compound  space group  method  result
CsAlBP2O8(OH)  P21/c  r²SCAN  hole eff. mass (2° from c) 4.4 m_e; effective mass of holes in the b direction 35 m_e
NaGaSiO4  P63  r²SCAN  hole eff. mass (c direction) 9.1 m_e